Task: estimate the r2SCAN+rVV10 result for TaMoSe4 in Cm.
Answer: unit cell volume (Z = 2) 255.1 Å³

Q: What does DFT (r2SCAN) give for NaOH in P21, No. 4?
A: The cell volume (Z = 2) is 59.04 Å³ and the volume per atom is 9.840 Å³.

Q: What does DFT (PBEsol) give for Nb8W2Mo in C2/m, No. 12?
A: The volume of the unit cell (22 atoms) is 370.9 Å³.

Task: estimate the DFT (PBEsol) result for Y2SnC in R-3m, No. 166.
Answer: conventional cell volume (hexagonal axes, 12 atoms) 261.2 Å³

Task: estimate the DFT (r2SCAN) result for delafossite InAgO2.
Answer: unit-cell volume (hexagonal axes) 177.7 Å³ and number of formula units Z 3

Q: What does DFT (r2SCAN) give for Ni3PdSi8 in Pm-3m, No. 221?
A: The conventional cell volume is 165.6 Å³, the number of atoms in the cell is 12 and the volume per atom is 13.80 Å³.

Task: estimate the DFT (r2SCAN) result for Ba2YGaPo5 in Cmc21, No. 36.
Answer: unit cell volume (Z = 4) 1396 Å³

Q: What does DFT (r2SCAN) give for Cu16In7VO32 in C2, No. 5?
A: The conventional cell volume (Z = 2) is 1141 Å³.

Task: estimate the r2SCAN+rVV10 result for NaSnP in P63mc, No. 186.
Answer: unit cell volume 155.0 Å³, number of formula units Z 2 and volume per atom 25.84 Å³

Task: estimate the DFT (PBE) result for ScGa2AlN4 in P-42m, No. 111.
Answer: cell volume V 97.48 Å³, number of formula units Z 1 and volume per atom 12.18 Å³

Task: estimate the DFT (r2SCAN) result for Th5Fe4OsC5H5 in P42/m, No. 84.
Answer: unit-cell volume (Z = 2) 530.8 Å³

Q: What does optB86b-vdW give for chrysoberyl (BeAl2O4)?
A: The volume of the conventional unit cell (Z = 4) is 231.6 Å³ and the volume per atom is 8.270 Å³.

Task: estimate the DFT (PBEsol) result for TaZr2W2Mo in Amm2, No. 38.
Answer: unit cell volume (Z = 2) 210.3 Å³ and volume per atom 17.53 Å³

Task: estimate the SevenNet-0 (machine-learned potential) result for Sn3Ge4C in P3m1, No. 156 (remark: doubtful: it relaxed to a cell whose proportions differ from the given one's by over 8%).
Answer: conventional cell volume (Z = 1) 191.8 Å³

Q: What does DFT (PBEsol) give for BaSn2 in Pnma, No. 62?
A: The unit cell volume is 820.2 Å³, the number of formula units Z is 8 and the volume per atom is 34.17 Å³.

Task: estimate the r2SCAN-L result for beta-Ga2Se3 in Cc.
Answer: volume of the unit cell (Z = 4) 508.0 Å³ and volume per atom 25.40 Å³